Simulation summary

Calculations on LaScAl₂O₆ in No. 164 with DFT (PBE) yield a cell volume (Z = 1) of 121.2 Å³.
Calculations on GaAlNSb in P3m1 with DFT (PBEsol) yield a cell volume (4 atoms) of 71.72 Å³.
Calculations on Zr₄RhZn in No. 123 with DFT (r2SCAN) yield a cell volume (6 atoms) of 118.9 Å³.
With DFT (r2SCAN), we obtain for AuSbTe in P213 a cell volume of 323.3 Å³ and a number of atoms in the cell of 12.
Calculations on Ni₂Ga₃ in No. 164 with DFT (r2SCAN) yield a cell volume (5 atoms) of 67.90 Å³.
With LAK, we obtain for β-Na₂S₂ a cell volume of 172.9 Å³ and a number of atoms in the cell of 8.
Calculations on TlCdInBr₆ in No. 149 with DFT (r2SCAN) yield a cell volume (Z = 1) of 314.9 Å³.
With DFT (r2SCAN), we obtain for LiZnScN₂ in No. 156 a cell volume of 50.95 Å³ and a number of atoms in the cell of 5.
Calculations on Er₂PdAg in No. 123 with MACE-MPA-0 (machine-learned potential) yield a cell volume of 89.33 Å³ and a number of atoms in the cell of 4.
With DFT (PBEsol), we obtain for Sr₅CaO₆ in No. 12 a cell volume (Z = 2) of 392.8 Å³.
Calculations on NaBaSnNbO₆ in No. 216 with MACE-MPA-0 (machine-learned potential) yield a cell volume (40 atoms) of 549.8 Å³.
Calculations on Nb₅Ga₃ in No. 140 with DFT (r2SCAN) yield a cell volume of 537.3 Å³, a number of formula units Z of 4 and a volume per atom of 16.79 Å³.
With PET-OMat-S (machine-learned potential), we obtain for RhIr2 in I4/mmm a cell volume (Z = 2) of 86.10 Å³ and a volume per atom of 14.35 Å³.
Calculations on NaLiAgBi in No. 216 with PBEsol+D3(BJ) yield a cell volume of 313.1 Å³ and a number of atoms in the cell of 16.
With DFT (PBE), we obtain for CeIr₃ in No. 194 a cell volume of 137.8 Å³, a number of atoms in the cell of 8 and a volume per atom of 17.23 Å³.
Calculations on Cu₂Te in No. 63 with r2SCAN+rVV10 yield a cell volume (Z = 4) of 233.0 Å³ and a volume per atom of 19.41 Å³.
Calculations on C₁₄H₁₁ClN₂O in No. 2 with r2SCAN+rVV10 yield a cell volume of 569.0 Å³ and a number of atoms in the cell of 58.
With DFT (r2SCAN), we obtain for NaLa2Zr2Ta3S10 in Amm2 a cell volume of 742.3 Å³, a number of formula units Z of 2 and a volume per atom of 20.62 Å³.
With r2SCAN+rVV10, we obtain for LiMg₄Au₃Al₄O₁₂ in No. 12 a cell volume of 477.1 Å³ and a number of formula units Z of 2.
Calculations on Mn₂IrPtSn₂ in No. 115 with hybrid DFT (HSE06) yield a cell volume of 120.4 Å³ and a number of formula units Z of 1.
Calculations on BiSb3SeTe5 in R3m with MACE-MPA-0+D3(BJ) (machine-learned potential) yield a cell volume (hexagonal axes, 30 atoms) of 936.2 Å³ and a volume per atom of 31.21 Å³.
Calculations on VNi₆Ge₆ in No. 191 with DFT (r2SCAN) yield a cell volume (Z = 1) of 167.4 Å³ and a volume per atom of 12.87 Å³.
With DFT (r2SCAN), we obtain for Ba2(C2O4)(O2) in C2/m a cell volume of 326.8 Å³ and a number of formula units Z of 2.
Calculations on Ga₂AlP₂Sb in No. 119 with PET-MAD-S 1.6 (machine-learned potential) yield a cell volume (Z = 2) of 275.9 Å³ and a volume per atom of 23.00 Å³.
Calculations on TiNbTe in No. 129 with r2SCAN+rVV10 yield a cell volume of 128.2 Å³ and a number of atoms in the cell of 6.
Calculations on SnPbInI₇ in No. 8 with DFT (r2SCAN) yield a cell volume of 806.8 Å³, a number of formula units Z of 2 and a volume per atom of 40.34 Å³.
Calculations on Cu3Sc3SiSe8 in P-4 with DFT (r2SCAN) yield a cell volume of 370.0 Å³ and a number of atoms in the cell of 15.
Calculations on Fe₂Rh₃ in No. 12 with DFT (r2SCAN) yield a cell volume of 133.5 Å³, a number of formula units Z of 2 and a volume per atom of 13.35 Å³.
Calculations on Zn2SSe in P-4m2 with PBE+D4 yield a cell volume of 84.71 Å³, a number of formula units Z of 1 and a volume per atom of 21.18 Å³.
With MS-B86bl, we obtain for MgSc₂B₆ in No. 191 a cell volume (Z = 1) of 90.47 Å³ and a volume per atom of 10.05 Å³.
Calculations on MnCo5Pd2 in P3m1 with MACE-MPA-0 (machine-learned potential) yield a cell volume (Z = 1) of 100.1 Å³.
With DFT (r2SCAN), we obtain for Be₂ZnP₂ in No. 115 a cell volume (5 atoms) of 74.50 Å³.